{"compound": "Nb1 S4 Zr1", "space_group": "P2/m", "method": "HSE06+D3(BJ)", "unit cell volume [Å³]": 116.0, "number of formula units Z": 1, "volume per atom [Å³]": 19.33}
{"compound": "FeB-type HfSi", "space_group": "Pnma", "method": "HSE06", "unit cell volume (Z = 4) [Å³]": 135.9}
{"compound": "Ga1 Sb1", "method": "PW91", "unit cell volume [Å³]": 239.9, "number of atoms in the cell": 8}
{"compound": "Al1 Ba1 Si1 Zn2", "space_group": "Fmm2", "method": "PBEsol", "unit cell volume [Å³]": 413.8, "number of atoms in the cell": 20}